Calculated properties

## BiSbSe3 (C2/m, No. 12)
DFT-LDA results
volume of the unit cell: 514.8 Å³
number of formula units Z: 4